First-principles data

r2SCAN meta-GGA run on In2B4N3P3 in C222 finished: DOS within ~0.4 eV of EF = 0.139 states/eV per atom
DFT (PBEsol) run on Ba₂Zn₄Bi₃P in C222, #21 finished: DOS within ~0.4 eV of EF = 0.303 states/eV per atom, largest normal-mode wavenumber at the simulation cell's Brillouin-zone center = 208.3 cm-1, BaZn₂Bi₂–BaZn₂P₂ mixing energy (I4/mmm endmembers as reference) = 34.56 meV atom⁻¹
BEEF-vdW run on Sc₃AsTe₃ in P2₁/m, #11 finished: DOS within ~0.4 eV of EF = 0.213 states/eV per atom
r2SCAN meta-GGA run on RhPdNiAl in F-43m, #216 finished: DOS within ~0.4 eV of EF = 0.820 states/eV per atom, degree of spin polarisation around EF = -68.96 %, largest atomic spin magnetic moment = 0.845 Bohr magnetons
r2SCAN+D3(BJ) run on Mo₃S₃Br in R-3, #148 finished: DOS within ~0.4 eV of EF = 0.520 states/eV per atom
r2SCAN meta-GGA run on HfVO₄ in I4₁md, #109, +1% [100] uniaxial strain finished: DOS within ~0.4 eV of EF = 0.248 states/eV per atom, degree of spin polarisation around EF = 99.95 %, largest atomic spin magnetic moment = 1.045 Bohr magnetons, elastic strain energy = 1.313 meV atom⁻¹, σ (uniaxial, tension positive) = 4.124 GPa
DFT (PBEsol) run on PbCdSn₂Te₄ in Imma, #74 (remark: doubtful) finished: DOS within ~0.4 eV of EF = 0.200 states/eV per atom
TASK run on KZn₄Bi₃ in R-3m, #166 finished: DOS within ~0.4 eV of EF = 0.108 states/eV per atom
r2SCAN meta-GGA run on Hf2TiNbSi8 in Pm finished: DOS within ~0.4 eV of EF = 0.336 states/eV per atom
TM run on AgCu9 in Pmmm finished: DOS within ~0.4 eV of EF = 0.297 states/eV per atom
HSE06 hybrid DFT run on ThCr2Si2-type SrRh₂As₂, Sb dopant on an As site, 1/10 substitution finished: DOS within ~0.4 eV of EF = 0.424 states/eV per atom
r2SCAN meta-GGA run on V8NiPd in Cmmm finished: DOS within ~0.4 eV of EF = 1.239 states/eV per atom, largest normal-mode wavenumber at the simulation cell's Brillouin-zone center = 312.6 cm-1
SG4 run on Sc₂PdCu₂ in P4/mbm, #127 finished: DOS within ~0.4 eV of EF = 0.787 states/eV per atom
OFR2 run on Sc₄BiSb₃Te₄ in I4mm, #107 finished: DOS within ~0.4 eV of EF = 0.472 states/eV per atom
DFT (PBEsol) run on ZrTaIr6 in P4/mmm finished: DOS within ~0.4 eV of EF = 0.554 states/eV per atom
vdW-DF3-opt2 run on Pt₅Sn in P-1, #2 finished: DOS within ~0.4 eV of EF = 0.810 states/eV per atom